Formula & Space group & Theory & Cell volume V (18 atoms) [Å³] \\
\hline
ZnMn$_{8}$ & #139 & PET-OMat-S (machine-learned potential) & 206.9 \\